DFT results

Within DFT-r2SCAN, HgLaPd2Zn in F222 is found to have a unit cell volume (20 atoms) of 417.6 Å³.

Within MACE-MPA-0+D3(BJ) (machine-learned potential), ClGeH3 in Cmc21 (remark: doubtful: it relaxed to a cell whose proportions differ from the given one's by over 8%) is found to have a volume of the conventional unit cell (Z = 4) of 347.8 Å³.

rock-salt NTi in Fm-3m was studied in DFT-r2SCAN, where its volume of the unit cell equals 75.81 Å³ and its number of formula units Z equals 4.

LaLiS2 in Fd-3m was studied in DFT-r2SCAN, where its unit cell volume equals 1523 Å³ and its number of atoms in the cell equals 64.

Within DFT-PBEsol, 4H-Ag in P63/mmc is found to have a unit-cell volume of 66.63 Å³, a number of atoms in the cell of 4 and a volume per atom of 16.66 Å³.

Within MACE-MPA-0 (machine-learned potential), Ge5SnS5Se in P3m1 is found to have a cell volume (12 atoms) of 267.6 Å³.

Within r²SCAN+rVV10, I5MgMn in Cm is found to have a conventional cell volume of 483.0 Å³ and a number of formula units Z of 2.

Within DFT-r2SCAN, O5Te2 in P21 is found to have a conventional cell volume (14 atoms) of 199.5 Å³ and a volume per atom of 14.25 Å³.

Al2Ga2TeSeS2 in Cm was studied in DFT (LDA), where its unit cell volume (16 atoms) equals 378.0 Å³.

Br5Cl4Cs3Mg3 in P-1 was studied in SevenNet-0 (machine-learned potential), where its volume of the conventional unit cell (15 atoms) equals 472.9 Å³ and its volume per atom equals 31.52 Å³.

Within DFT-r2SCAN, Cs3MnO4 in I-42m is found to have a unit cell volume of 384.0 Å³ and a number of formula units Z of 2.

AgTe in Pnma was studied in r²SCAN+rVV10, where its conventional cell volume (Z = 16) equals 828.2 Å³.